First-principles data

According to DFT-r2SCAN, Ga4RuNi2La (R-3m, No. 166) has a field gradient Vzz (La) of 4.69 ×10²¹ V/m², a field gradient's asymmetry (La) of 0.00, a quadrupole coupling size (La) of 23.4 MHz, a highest NQR line (La) of 5.01 MHz, a field gradient Vzz (Ni) of -0.95 ×10²¹ V/m² and a field gradient's asymmetry (Ni) of 0.00.